At the r2SCAN+rVV10 level, Pnma SrCaGe(100) on P-3m1 CaI2(0001) shows a work of separation per unit area of 0.208 J m⁻², a shortest nearest-neighbor distance across the interface of 3.29 Å and an interface dipole barrier of -0.452 eV.
At the WC level, hexagonal MoAu2 in P6/mmm shows a total magnetic moment per atom of 0.02 μB/atom.
According to HSE06, rhombohedral Al5As2Sb3 in R-3m (-2% equibiaxial strain in (11-20)) has a cell volume per atom of 20.7 Å^3/atom.
According to r2SCAN, monoclinic La3Pt2Ga4 in C2/m has a DOS at the Fermi level (SOC included) of 0.37 per eV per atom.
According to PBEsol, the (101) surface of tetragonal InGa in P4/mmm has a workfunction of 3.98 eV.
At the r2SCAN level, TiRh3Ga2 in P4/mmm shows a volume-normalized absorption cross section of a small nanosphere in water (400–700 nm) of 13 μm²/μm³ and a volume-normalized absorption cross section of a small nanosphere in water (700–1350 nm) of 4.4 μm²/μm³.
According to r2SCAN+rVV10, tetragonal MgZr4Ni4Cu2Pb4Sn in I-4 has a theoretical Eg (direct) of 0.50 eV.
At the HSE06 level, Zr-site Ni (NiZr) in orthorhombic CaZr2TeO8 in Cmmm shows a transition level ε(+1/+2) measured from the VBM of 0.07 eV, a transition level ε(+1/+2) measured down from the CBM of 3.87 eV, a transition level ε(-2/-1) measured from the VBM of 1.54 eV and a transition level ε(-2/-1) measured down from the CBM of 2.40 eV.